Computed values

Crystal & Space group & Functional & Remark & Calculated E_onset − Eg [eV] & Photon energy at which the direct absorption coefficient reaches 10 μm⁻¹ [eV] & Coefficient of direct absorption for 589 nm light [per μm] & Ideal PCE at 0.5 μm absorber thickness (direct transitions only) [%] \\
\hline
Rb2LiPSe4 & Fddd & r2SCAN+rVV10 shifted to the HSE06 gap & - & 0.29 & 4.08 & 0.00 & 5.3 \\
ZnInGaTe4 & I-4 & r2SCAN+rVV10 shifted to the HSE06 gap & - & 0.08 & 2.54 & 2.1 & 23.1 \\
CrIS & Pmmn & r2SCAN+rVV10 shifted to the HSE06 gap & - & 0.20 & 1.77 & 10 & 26.0 \\
Pb5Te4Se & I4/mmm & r2SCAN+rVV10 shifted to the HSE06 gap & - & 0.28 & 1.66 & 58 & 22.6 \\
Ce2RbS8Sb & Cm & r2SCAN+rVV10 shifted to the HSE06 gap & - & 0.05 & 2.17 & 7.5 & 23.6 \\
BiO3Zn & P-1 & r2SCAN shifted to the HSE06 gap & - & 0.16 & 2.37 & 0.00 & 14.8 \\
Br8CsMn2Sn & P-3 & r2SCAN+U+rVV10 shifted to the HSE06 gap & - & 0.84 & 2.00 & 8.3 & 9.3 \\
K2S6Sc2Sn & C2/m & r2SCAN+rVV10 shifted to the HSE06 gap & - & 0.50 & 2.90 & 0.00 & 6.9 \\
LaWN3 & Ama2 & r2SCAN shifted to the HSE06 gap & - & 0.13 & 3.31 & 0.00 & 12.3 \\
Na6WN4 & P63mc & r2SCAN shifted to the HSE06 gap & - & 0.32 & 4.05 & 0.00 & 4.3 \\
CaCrNiO9P2 & Pnma & r2SCAN+U shifted to the HSE06 gap & - & 0.38 & 3.34 & 0.00 & 4.6 \\
La3BiTe6 & Cmc21 & r2SCAN shifted to the HSE06 gap with spin–orbit coupling & - & 0.32 & 1.40 & 18 & 20.6 \\
Ba2LaLiTe4 & P2/m & r2SCAN+rVV10 shifted to the HSE06 gap & - & 0.76 & 2.55 & 0.15 & 11.8 \\
BaEr2Se4 & Pnma & r2SCAN+rVV10 shifted to the HSE06 gap & 4f levels left out & 0.84 & 3.57 & 0.00 & 5.7 \\
Sn2SiS4 & P21/c & r2SCAN+rVV10 shifted to the HSE06 gap & - & 0.22 & 3.02 & 0.00 & 7.6 \\
Co5RbS8 & C2/m & r2SCAN shifted to the HSE06 gap & - & 0.38 & 1.71 & 45 & 21.3 \\
Au2P2Th & P-3m1 & r2SCAN shifted to the HSE06 gap & - & 0.60 & 1.18 & 64 & 8.3 \\
Mn3NiO8Zn2 & C2/m & r2SCAN+U shifted to the HSE06 gap & - & 0.45 & 2.43 & 3.9 & 18.1 \\
RbKAgF6 & Cm & r2SCAN shifted to the HSE06 gap & - & 0.33 & 2.67 & 0.00 & 8.9 \\
PuTiO5 & C2/m & r2SCAN shifted to the HSE06 gap & - & 0.15 & 2.61 & 0.00 & 9.2 \\
BaCsF6Hg & Imma & r2SCAN shifted to the HSE06 gap & - & 0.02 & 2.29 & 0.00 & 11.5 \\
Br6Cu2Pu & P2_1/c & r2SCAN+rVV10 shifted to the HSE06 gap & - & 0.02 & 1.40 & 21 & 32.6 \\
CdCl6KNi & C2 & r2SCAN+U+rVV10 shifted to the HSE06 gap & - & 0.00 & 1.68 & 11 & 31.3 \\
RbTl2USe4 & P2/m & r2SCAN+rVV10 shifted to the HSE06 gap & - & 0.12 & 1.43 & 10 & 29.0 \\
Cs2TcI5Br & I4mm & r2SCAN+rVV10 shifted to the HSE06 gap & - & 0.27 & 2.33 & 0.94 & 19.1 \\
Fe2LaO8Pa & I-4m2 & r2SCAN+U shifted to the HSE06 gap & - & 0.37 & 2.31 & 0.36 & 16.0 \\
Bi4PaScSr2 & P2/m & r2SCAN+rVV10 shifted to the HSE06 gap & - & 0.18 & 1.05 & 50 & 10.4 \\
Ag2CaSiTe4 & I-42m & r2SCAN+rVV10 shifted to the HSE06 gap & - & 0.22 & 2.48 & 0.72 & 18.3 \\
Ag3CsP2Rb2 & R-3m & r2SCAN+rVV10 shifted to the HSE06 gap & - & 0.03 & 2.45 & 3.0 & 23.2 \\
AuPb4Rb3 & Pmmn & r2SCAN shifted to the HSE06 gap & - & 0.29 & 1.24 & 44 & 18.1 \\
Ag3Bi3Se8Ti & R-3m & r2SCAN+rVV10 shifted to the HSE06 gap & - & 0.10 & 1.17 & 23 & 27.5 \\
MgCo4O8 & R3m & r2SCAN+U shifted to the HSE06 gap & - & 0.22 & 2.26 & 0.73 & 18.9 \\